Computed values

formula  symmetry  functional  result
β-FeB  -  r²SCAN+rVV10  cell volume V (Z = 4) 64.74 Å³
Ir2CsSi2  I4/mmm, tetragonal  r²SCAN+rVV10  unit cell volume (10 atoms) 236.5 Å³
Pb3Sn3S2Te4  Pm, monoclinic  DFT-PBEsol  volume of the conventional unit cell (Z = 1) 356.7 Å³
Al3In3P4As2  P3m1, trigonal  PET-OMat-S (machine-learned potential)  unit cell volume (Z = 1) 293.4 Å³
ZrSe2  P-3m1, trigonal  PBE+D3(BJ)  unit cell volume (3 atoms) 72.48 Å³
Zn2SSe  I-42d, tetragonal  DFT-r2SCAN  unit-cell volume 337.1 Å³; number of formula units Z 4; volume per atom 21.07 Å³
Sr2AgAu3Ge4  P-4m2  DFT-r2SCAN  unit-cell volume (Z = 1) 215.2 Å³
MgRh3In2  P-3m1  DFT-r2SCAN  unit cell volume (6 atoms) 95.22 Å³; volume per atom 15.87 Å³
FeFrF3  C2/c, monoclinic  DFT-HSE06  unit cell volume (Z = 4) 402.0 Å³
Pb2Si3C3Sn2  R3m  DFT (LDA)  volume of the conventional unit cell (hexagonal axes, Z = 3) 538.4 Å³
ThCr2Si2-type Co2LaP2  -  DFT-PBEsol  unit cell volume (Z = 2) 153.8 Å³; volume per atom 15.38 Å³
hexagonal TiBaS3  P63/mmc, hexagonal  DFT-r2SCAN  conventional cell volume 232.7 Å³; number of atoms in the cell 10
LiAgSe  P4/mmm, tetragonal  DFT-PBEsol  cell volume (Z = 1) 68.92 Å³
ilmenite-type SnMgO3  -  vdW-DF3-opt2  volume of the conventional unit cell (hexagonal axes, 30 atoms) 344.5 Å³
In2Ga2As3Sb  Cm  SevenNet-l3i5 (machine-learned potential)  unit cell volume 450.3 Å³; number of formula units Z 2
GdAgMg14Se16  Fmm2  DFT-r2SCAN  unit cell volume 2700 Å³; number of formula units Z 4